DFT results

| crystal | space group | theory | result |
|---|---|---|---|
| NaAg₃ZrSe₄ | P-43m, no. 215 | PET-OMat-S+D3(BJ) (machine-learned potential) | cell volume V 241.4 Å³; number of formula units Z 1 |
| BiInTe₃ | R3m, no. 160 | PET-OMat-S+D3(BJ) (machine-learned potential) | cell volume V (hexagonal axes, Z = 3) 475.1 Å³; volume per atom 31.68 Å³ |
| Ga₄As₃N | P-43m, no. 215 | r2SCAN meta-GGA | cell volume V (Z = 1) 155.2 Å³ |
| Rb₂Cs₂OBr₂ | I4/mmm, no. 139 | HSE06 hybrid DFT | cell volume V (Z = 2) 583.9 Å³ |
| SnPb5Ge6 | P-4m2 | revPBE | cell volume V 402.2 Å³; number of formula units Z 1 |
| marcasite-type FeSe2 | Pnnm | DFT (PBE) | cell volume V (Z = 2) 100.4 Å³; volume per atom 16.73 Å³ |
| ordered Mg₀.₅Hg₀.₅O | P3m1, no. 156 | DFT (PBEsol) | cell volume V (4 atoms) 57.81 Å³; volume per atom 14.45 Å³ |
| CaCdHf2O6 | Imm2 | r2SCAN meta-GGA | cell volume V 255.0 Å³; number of formula units Z 2 |
| TiWAl₂ | P4/mmm, no. 123 | DFT (PBE) | cell volume V (4 atoms) 63.32 Å³ |
| ZrSn₂S₆ | R-3, no. 148 | HSE06+D3(BJ) | cell volume V (hexagonal axes, 27 atoms) 592.0 Å³ |
| Cu₂Se₃ | R-3m, no. 166 | HSE06+D3(BJ) | cell volume V (hexagonal axes) 248.8 Å³; number of formula units Z 3 |
| ordered InTe₀.₅Se₂.₅ | P1, no. 1 | r2SCAN+rVV10 | cell volume V (48 atoms) 1380 Å³ |